Computed values

r2SCAN+rVV10 with HSE06 band edges predicts that an As atom occupying a Se lattice site in tetragonal Ga₂TeSe₄ in No. 87 (growth conditions most conducive to defect formation) has an E_f(q = +1, E_F = E_VBM) of 1.43 eV, an E_f(q = 0, E_F = E_VBM) of 1.56 eV and an E_f(q = -1, E_F = E_VBM) of 2.03 eV. r2SCAN+rVV10 with HSE06 band edges gives an In-on-Al antisite defect in CuAu-ordered In₀.₅Al₀.₅As (growth conditions most conducive to defect formation) an E_f(q = +1, E_F = E_VBM) of 0.45 eV and an E_f(q = 0, E_F = E_VBM) of -0.01 eV. r2SCAN with HSE06 band edges gives a Li interstitial in B3 BeTe (growth conditions most conducive to defect formation) an E_f(q = +1, E_F = E_VBM) of -0.04 eV and an E_f(q = 0, E_F = E_VBM) of 2.58 eV. r2SCAN with HSE06 band edges predicts that a vacancy on the Si sublattice in tetragonal MgAl₂SiN₄ in No. 121 (growth conditions most conducive to defect formation) (remark: further charges may be stable) has an E_f(q = +4, E_F = E_VBM) of 3.27 eV, an E_f(q = +3, E_F = E_VBM) of 3.74 eV, an E_f(q = +2, E_F = E_VBM) of 4.81 eV, an E_f(q = +1, E_F = E_VBM) of 6.78 eV, an E_f(q = 0, E_F = E_VBM) of 9.13 eV and an E_f(q = -1, E_F = E_VBM) of 10.62 eV. r2SCAN with HSE06 band edges gives Si vacancy in LaSi2P6 in Cmc21 (site 8b at 0.17 0.18 0.19, in the growth that favours it most) an E_f(q = +2, E_F = E_VBM) of 1.54 eV, an E_f(q = +1, E_F = E_VBM) of 1.27 eV, an E_f(q = -1, E_F = E_VBM) of 3.12 eV and an E_f(q = -2, E_F = E_VBM) of 3.88 eV. r2SCAN+rVV10 with HSE06 band edges gives an Al atom occupying a Sb lattice site in monoclinic Sb₂S₃ in No. 12 (most favourable growth environment for this defect, position 4i, (x, y, z) = (0.25, 0, 0.68)) (remark: further charges may be stable) an E_f(q = 0, E_F = E_VBM) of 0.86 eV, an E_f(q = -1, E_F = E_VBM) of 2.55 eV and an E_f(q = -2, E_F = E_VBM) of 3.26 eV. r2SCAN with HSE06 band edges predicts that an Ag-on-Cd antisite defect in tetragonal AgCd₂AlS₄ in No. 121 (growth conditions most conducive to defect formation) (remark: further charges may be stable) has an E_f(q = -1, E_F = E_VBM) of 1.57 eV. r2SCAN+rVV10 with HSE06 band edges predicts that a vacancy on the O sublattice in ilmenite-type TiSnO₃ (growth conditions most conducive to defect formation) (remark: further charges may be stable) has an E_f(q = +2, E_F = E_VBM) of 0.81 eV, an E_f(q = +1, E_F = E_VBM) of 1.35 eV and an E_f(q = 0, E_F = E_VBM) of 2.31 eV. r2SCAN+rVV10 with HSE06 band edges predicts that a H interstitial in monoclinic TiGeTe₆ in No. 12 (growth conditions most conducive to defect formation) has an E_f(q = +1, E_F = E_VBM) of 1.28 eV, an E_f(q = 0, E_F = E_VBM) of 1.82 eV and an E_f(q = -1, E_F = E_VBM) of 2.08 eV. r2SCAN with HSE06 band edges predicts that a F atom occupying an O lattice site in orthorhombic LaAlO₃ in No. 63 (8f site at (0, 0.31, 0.09), most favorable growth conditions for the defect) (remark: further charges may be stable) has an E_f(q = +1, E_F = E_VBM) of -3.84 eV and an E_f(q = -1, E_F = E_VBM) of 6.62 eV. r2SCAN+rVV10 with HSE06 band edges gives a N atom occupying a S lattice site in rhombohedral TlNdS₂ in No. 166 (growth conditions most conducive to defect formation) an E_f(q = +1, E_F = E_VBM) of 3.41 eV, an E_f(q = 0, E_F = E_VBM) of 2.94 eV and an E_f(q = -1, E_F = E_VBM) of 2.94 eV. r2SCAN+rVV10 with HSE06 band edges gives N vacancy in C7H7NO6Sr in P-1 (in equilibrium with the phases into which the crystal would decompose) an E_f(q = 0, E_F = E_VBM) of 1.36 eV and an E_f(q = -1, E_F = E_VBM) of 4.26 eV.